Calculated properties

Formula, Space group, Method, ε_elec from r2SCAN
Ga2GeTe, "I-42d, no. 122", r²SCAN, 13.57
Li2ZnGeSe2S2, "Pmn21, no. 31", r²SCAN, 5.02
hafnium carbodiimide, "Pbcn, no. 60", r²SCAN, 4.09
Mg2CdZn2Te5, "I-4m2, no. 119", r²SCAN, 6.48
TiSn2O6, "P42/mnm, no. 136", r²SCAN, 4.89